Calculated properties

compound; space group; method; result
Li₅Au₅Ge₂; #166; r2SCAN; "Au 5d electron count per atom (filled states) 9.7; band center ε_5d − EF of occupied Au states -4.64 eV; Ge 4s electron count per atom (filled states) 1.6; band center ε_4s − EF of occupied Ge states -8.93 eV; Ge 4p electron count per atom (filled states) 3.5; band center ε_4p − EF of occupied Ge states -3.40 eV"
Rb3USn2S6; C2/m; r²SCAN+rVV10; "Rb 4p electron count per atom (filled states) 6.0; occupied Rb 4p band centre relative to the VBM -11.19 eV; U 6d electron count per atom (filled states) 2.7; U 5f electron count per atom (filled states) 2.8; occupied U 5f band centre relative to the VBM -1.11 eV; Sn 5s electron count per atom (filled states) 1.9"
Rh2PdIn3; P4/mmm; r2SCAN; "Rh 4d electron count per atom (filled states) 8.5; band center ε_4d − EF of occupied Rh states -2.50 eV; Pd 4d electron count per atom (filled states) 9.4; band center ε_4d − EF of occupied Pd states -3.42 eV; In 5s electron count per atom (filled states) 0.9; band center ε_5s − EF of occupied In states -6.99 eV"
K₃Al₄(PO₄)₂F₉; #11; r2SCAN; "O 2p electron count per atom (filled states) 5.1; occupied O 2p band centre relative to the VBM -2.60 eV; F 2p electron count per atom (filled states) 5.7; occupied F 2p band centre relative to the VBM -3.77 eV"